First-principles data

According to r2SCAN+rVV10, orthorhombic Sb2Se3(100) with a cubic Xe(100) overlayer has a work of interfacial separation of 0.14 J/m2, a d_min (film–substrate) of 3.88 Å and a dipole-induced potential shift at the interface of -0.13 eV.
According to r2SCAN+rVV10, Na(110)/WC-terminated W2C(110) (ζ-Fe2N type) has a work of separation (WoS) of 1.58 J/m2, a work of adhesion (lesser of the work of separation and twice the metal surface energy) of 0.526 J/m2, a θc of 0 ° and an interface spacing of 1.69 Å.
According to r2SCAN+rVV10, P-6m2 MoC(10-11) on R-3m Sb2Te3(0001) (remark: this method failed a lab check: work of separation) has a work of interfacial separation of 1.25 J/m2.
According to r2SCAN+rVV10, Fm-3m KCl(110) on I4/m Ga2Te5(101) has a work of interfacial separation of 0.28 J/m2, a d_min (film–substrate) of 2.28 Å and a dipole-induced potential shift at the interface of -1.00 eV.
At the r2SCAN+rVV10 level, cubic Sc2O3(100) with an orthorhombic RuSb2(101) overlayer shows a work of interfacial separation of 1.17 J/m2, a d_min (film–substrate) of 2.10 Å and a dipole-induced potential shift at the interface of 1.82 eV.
At the r2SCAN+rVV10 level, hexagonal MoC(10-10) with a fcc Al(111) overlayer shows a work of interfacial separation of 3.79 J/m2, a d_min (film–substrate) of 1.99 Å and a ΔΦ (Al relative to MoC) of -1.31 eV.
According to r2SCAN+rVV10, P4/mcc TaTe4(100) on Pm-3m BaZrO3(100) (remark: this method failed a lab check: work of separation) has a work of interfacial separation of 0.39 J/m2.
According to r2SCAN+rVV10, fcc Cu(100) with a hexagonal LaCu2(0001) overlayer, coincidence cell 4 has a work of interfacial separation of 3.02 J/m2, a d_min (film–substrate) of 2.29 Å and a ΔΦ (LaCu2 relative to Cu) of -0.354 eV.
According to r2SCAN+rVV10, Cmcm BaPd(010) on Fm-3m LaMg3(111) has a work of interfacial separation of 1.18 J/m2, a d_min (film–substrate) of 2.64 Å and a ΔΦ (BaPd relative to LaMg3) of -0.251 eV.
At the r2SCAN+rVV10 level, Fm-3m NiSi2(110) on Pnma LaRhO3(100) (remark: this method failed a lab check: work of separation) shows a work of interfacial separation of 3.15 J/m2.
At the r2SCAN+rVV10 level, cubic BeSe(100) with an A-type Nd2O3(01-11) overlayer shows a work of interfacial separation of 1.67 J/m2, a d_min (film–substrate) of 1.51 Å and a dipole-induced potential shift at the interface of -2.04 eV.
At the r2SCAN+rVV10 level, Pt(001)/MgGa2O4(001) (spinel type) (remark: this method failed a lab check: a work of adhesion's change between two substrates) shows a work of separation (WoS) of 1.13 J/m2, a work of adhesion (lesser of the work of separation and twice the metal surface energy) of 1.13 J/m2 and a θc of 123 °.
According to r2SCAN+rVV10, cubic Co2MnGa(100) with a cubic Ir(100) overlayer, coincidence cell 2 has a work of interfacial separation of 6.80 J/m2, a d_min (film–substrate) of 2.54 Å and a ΔΦ (Ir relative to Co2MnGa) of 1.31 eV.
At the r2SCAN+rVV10 level, Fm-3m NaF(100) on Fm-3m PbSe(100), fit 2 shows a work of interfacial separation of 0.286 J/m2, a d_min (film–substrate) of 2.99 Å and a dipole-induced potential shift at the interface of -0.483 eV.
According to r2SCAN+rVV10, tetragonal MgF2(100) with a monoclinic Ir4Si5(001) overlayer (remark: this method failed a lab check: work of separation) has a work of interfacial separation of 0.59 J/m2.
At the r2SCAN+rVV10 level, Pnnm Bi2O2S(021) on P3121 Te(10-10) shows a work of interfacial separation of 0.30 J/m2, a d_min (film–substrate) of 2.91 Å and a dipole-induced potential shift at the interface of -0.16 eV.
At the r2SCAN+rVV10 level, rhombohedral AlF3(10-14) with a L12 CuAu3(110) overlayer (remark: this method failed a lab check: work of separation) shows a work of interfacial separation of 0.46 J/m2.
According to r2SCAN+rVV10, L12 ThRh3(100) with a cubic TaC(100) overlayer has a work of interfacial separation of 4.33 J/m2, a d_min (film–substrate) of 2.04 Å and a ΔΦ (TaC relative to ThRh3) of -1.15 eV.
According to r2SCAN+rVV10, NiAl(110)/NiSi(210) (MnP type) has a work of separation (WoS) of 3.09 J/m2, a work of adhesion (lesser of the work of separation and twice the metal surface energy) of 3.09 J/m2, a θc of 57 ° and an interface spacing of 1.62 Å.
According to r2SCAN+rVV10, β-TeO3(10-11) with a hexagonal AlN(10-10) overlayer has a work of interfacial separation of 3.45 J/m2, a d_min (film–substrate) of 1.52 Å and a dipole-induced potential shift at the interface of -0.586 eV.
According to r2SCAN+rVV10, tetragonal LaCuOS(101) with an α-BaCu2S2(001) overlayer has a work of interfacial separation of 1.47 J/m2, a d_min (film–substrate) of 2.00 Å and a dipole-induced potential shift at the interface of 0.47 eV.
According to r2SCAN+rVV10, orthorhombic InGaN2(100) [wurtzite (11-20)] with a rhombohedral CuAlO2(01-12) overlayer has a work of interfacial separation of 1.37 J/m2, a d_min (film–substrate) of 2.01 Å and a dipole-induced potential shift at the interface of -0.03 eV.
At the r2SCAN+rVV10 level, mullite-type Bi2Al4O9(010) with a cubic La(100) overlayer (remark: this method failed a lab check: work of separation) shows a work of interfacial separation of 3.52 J/m2.
At the r2SCAN+rVV10 level, cubic SrTiO3(100) with a pyrite-type PtAs2(100) overlayer shows a work of interfacial separation of 0.703 J/m2, a d_min (film–substrate) of 1.81 Å and a dipole-induced potential shift at the interface of 1.02 eV.
At the r2SCAN+rVV10 level, R-3m KHoS2(0001) on Cmcm Ta3N5(001) shows a work of interfacial separation of 0.70 J/m2, a d_min (film–substrate) of 2.64 Å and a dipole-induced potential shift at the interface of -2.95 eV.
According to r2SCAN+rVV10, hexagonal NiSb(10-11) with a tetragonal Mo3B2(100) overlayer has a work of interfacial separation of 3.95 J/m2, a d_min (film–substrate) of 1.98 Å and a ΔΦ (Mo3B2 relative to NiSb) of -0.62 eV.
At the r2SCAN+rVV10 level, Au(001)/WC-terminated W2C(110) (ζ-Fe2N type) shows a work of separation (WoS) of 2.87 J/m2, a work of adhesion (lesser of the work of separation and twice the metal surface energy) of 2.79 J/m2, a θc of 0 ° and an interface spacing of 1.61 Å.
At the r2SCAN+rVV10 level, A15 Nb3Au(110) with a cubic Ir(110) overlayer, coincidence cell 3 shows a work of interfacial separation of 7.13 J/m2, a d_min (film–substrate) of 2.51 Å and a ΔΦ (Ir relative to Nb3Au) of 1.11 eV.
According to r2SCAN+rVV10, cubic NaCl(100) with a 1:2 ordered perovskite Ba3MgNb2O9(01-11) overlayer has a work of interfacial separation of 1.05 J/m2, a d_min (film–substrate) of 2.51 Å and a dipole-induced potential shift at the interface of -0.437 eV.
According to r2SCAN+rVV10, trigonal Li2ZrF6(10-10) with a tetragonal MoSi2(001) overlayer (remark: this method failed a lab check: work of separation) has a work of interfacial separation of 0.274 J/m2.
At the r2SCAN+rVV10 level, tetragonal Ti5Se4(110) with a bcc Na(110) overlayer shows a work of interfacial separation of 0.710 J/m2, a d_min (film–substrate) of 2.92 Å and a ΔΦ (Na relative to Ti5Se4) of -0.631 eV.
According to r2SCAN+rVV10, Cmcm Ta3N5(001) on Pnma MoO3(100) has a work of interfacial separation of 0.96 J/m2, a d_min (film–substrate) of 2.07 Å and a dipole-induced potential shift at the interface of -1.76 eV.